Computed values

lutetium scandate (space group No. 148) by r2SCAN -> V/N 12.6 Å3/atom
trigonal GST-147, uniaxial strain ∥ [11-20]: +1.5%, transverse dimensions constant by B1WC -> calculated direct band gap 0.745 eV